Computed values

- RuAu3P3 in P-31m: r²SCAN+rVV10 unit cell volume (Z = 2) 225.5 Å³, volume per atom 16.11 Å³
- SrBaF2I2 in R-3m, #166: PET-MAD-S 1.6 (machine-learned potential) unit cell volume (hexagonal axes, 18 atoms) 576.7 Å³
- PtRu3Ta2Mg2 in P4_2/mcm, #132: DFT-PBE unit cell volume (16 atoms) 249.1 Å³, volume per atom 15.57 Å³
- Na2CuV2O4F6·2H2O in P2_1/c, #14: r²SCAN+U unit cell volume (Z = 2) 436.8 Å³
- PbTiCSn in P3m1, #156: DFT-PBE unit cell volume 85.89 Å³, number of formula units Z 1
- PtSnS2Se2 in P2/m, #10: PBE+D3(BJ) unit cell volume (Z = 1) 129.7 Å³
- PbLiP in P4/nmm, #129: PET-OMAD-S+D3(BJ) (machine-learned potential) unit cell volume (6 atoms) 113.2 Å³
- RuTiBa2O6 in Amm2, #38: MACE-MPA-0 (machine-learned potential) unit cell volume (20 atoms) 268.1 Å³
- Ag6TaMg in P4/mmm, #123: EAM (force field) unit cell volume (Z = 1) 142.6 Å³
- Rb3Se2S in P-62m: r²SCAN+rVV10 unit cell volume (Z = 2) 439.4 Å³
- Os3Hf2ScSi3 in Amm2, #38: r²SCAN+rVV10 unit cell volume 277.6 Å³, number of formula units Z 2
- LaHSe in P6_3/mmc, #194: DFT-PBE unit cell volume 118.7 Å³, number of atoms in the cell 6
- Ga2CdO4 spinel: DFT (r2SCAN) unit cell volume 639.0 Å³, number of atoms in the cell 56
- KPH in P1: DFT-PBEsol unit cell volume (6 atoms) 143.6 Å³
- AlGaN2 in P3m1, #156: DFT-PBEsol unit cell volume 43.77 Å³, number of atoms in the cell 4
- ScGeTe3 in P-31m, #162: SevenNet-0+D3(BJ) (machine-learned potential) unit cell volume 289.8 Å³, number of atoms in the cell 10, volume per atom 28.98 Å³
- Zn2AuTi in Fm-3m, #225: hybrid DFT (HSE06) unit cell volume (16 atoms) 244.7 Å³, volume per atom 15.29 Å³
- AuKCl2 in C2/m, #12: PET-OMAD-S (machine-learned potential) unit cell volume (Z = 2) 298.0 Å³
- CdMgCs2Br6 in P-3m1, #164: DFT-PBE unit cell volume 355.7 Å³, number of formula units Z 1, volume per atom 35.57 Å³
- Pt2Ta in I4/mmm, #139: DFT-PBEsol unit cell volume 95.54 Å³, number of formula units Z 2
- NiAl in R-3m, #166: CHGNet 0.3.0 (machine-learned potential) unit cell volume (hexagonal axes, Z = 3) 75.11 Å³
- Os2ReNb2Ta in P-3m1, #164: DFT (r2SCAN) unit cell volume 96.24 Å³, number of atoms in the cell 6
- B2 AgCd: DFT-PBEsol unit cell volume 36.32 Å³, number of formula units Z 1
- IrCuAcO5 in P-1, #2: r²SCAN+U unit cell volume 202.2 Å³, number of atoms in the cell 16